Formula & Space group & Theory & Result \\
\hline
BaSr3La4N4Se4 & P1 & PET-OMat-S (machine-learned potential) & unit-cell volume 453.9 Å³; number of atoms in the cell 16; volume per atom 28.37 Å³ \\
Ca3Mo2O7 & Cmc21 & DFT-HSE06 & cell volume (Z = 4) 602.9 Å³ \\
Li2ZrF6 & P-31m & vdW-DF2 & volume of the unit cell 104.3 Å³; number of atoms in the cell 9 \\
vacancy-ordered double perovskite Rb2PdBr6 & Fm-3m & r2SCAN+rVV10 & volume of the unit cell (Z = 4) 1095 Å³ \\
Ca3In3Si2TaO14 & P321 & DFT-HSE06 & volume of the unit cell 314.1 Å³; number of formula units Z 1 \\
CaGa2 & P63/mmc & DFT-PBEsol & unit-cell volume 122.5 Å³; number of atoms in the cell 6 \\
TlGaSSe & P3m1 & PBE+D3(BJ) & volume of the conventional unit cell (Z = 2) 208.3 Å³ \\
LuCuSe2 & P3m1 & DFT-HSE06 & unit cell volume 91.20 Å³; number of formula units Z 1 \\